DFT results

Formula  Space group  Theory  Result
AgLaMg₂  F4̄3m  optPBE-vdW  conventional cell volume (16 atoms) 398.3 Å³; volume per atom 24.90 Å³
Mo₃S₂Se₃Te  Cm  PET-OMAD-S+D3(BJ) (machine-learned potential)  unit cell volume 333.0 Å³; number of atoms in the cell 18
AgTa₃  Pm3̄n  PET-OMAD-S (machine-learned potential)  unit cell volume 138.4 Å³; number of atoms in the cell 8
Ta4RhCu  Cmmm  DFT (r2SCAN)  unit-cell volume 197.6 Å³; number of formula units Z 2
In₂Na₂SiS₆  Cc  optB86b-vdW  volume of the unit cell (44 atoms) 1089 Å³; volume per atom 24.76 Å³
hexagonal MgB₂  -  PET-OMAD-S (machine-learned potential)  cell volume V 28.44 Å³; number of atoms in the cell 3
PbYBa  I4/mmm  PET-MAD-S 1.6 (machine-learned potential)  unit cell volume 452.5 Å³; number of formula units Z 4
In₄Te₂SeS  P3m1  PET-OMat-S+D3(BJ) (machine-learned potential)  volume of the unit cell 252.1 Å³; number of formula units Z 1
TiTlCsF₆  P3m1  DFT (PBEsol)  cell volume 160.3 Å³; number of formula units Z 1
BiIn₂  P6₃/mmc  DFT (r2SCAN)  cell volume V (Z = 2) 173.6 Å³
In₂Cu₃ScO₆  C2/m  PET-MAD-S 1.6 (machine-learned potential)  unit cell volume (Z = 2) 320.5 Å³
MgAl2HfN4  P2/m  MS0  unit cell volume 76.61 Å³; number of atoms in the cell 8
GaLi₅Mn₂  Pbam  DFT (r2SCAN)  cell volume (16 atoms) 265.8 Å³
Mo₁₀WTa  I4/mmm  EAM (force field)  volume of the unit cell 379.9 Å³; number of formula units Z 2; volume per atom 15.83 Å³
Al₃Ru₄P  Pmmm  DFT (r2SCAN)  unit-cell volume (8 atoms) 103.4 Å³
BaGeCO  P3m1  DFT (PBEsol)  volume of the conventional unit cell (4 atoms) 70.09 Å³
KCs₂HSe₂O₈  C2/m  vdW-DF-cx  cell volume V 495.5 Å³; number of formula units Z 2
FeCo  P6̄m2  SevenNet-l3i5 (machine-learned potential)  unit cell volume (Z = 1) 22.07 Å³
Ni₂Fe₃  P3̄m1  EAM (force field)  cell volume V (5 atoms) 67.10 Å³
Nb2Co2Al  C2/m  hybrid DFT (HSE06)  conventional cell volume 140.5 Å³; number of formula units Z 2
Li₆Co₄Ti₅Hf  Amm2  DFT (r2SCAN)  unit cell volume 477.8 Å³; number of formula units Z 2; volume per atom 14.93 Å³
Y2Ag2Se3S  Cm  PET-OMAD-S (machine-learned potential)  unit-cell volume (16 atoms) 386.8 Å³; volume per atom 24.18 Å³
Ti₂PbBaO₆  P4/mmm  DFT (PBEsol)  unit cell volume 123.2 Å³; number of atoms in the cell 10
Co₅Ta  Cmmm  DFT (r2SCAN)  volume of the unit cell (Z = 2) 139.9 Å³; volume per atom 11.66 Å³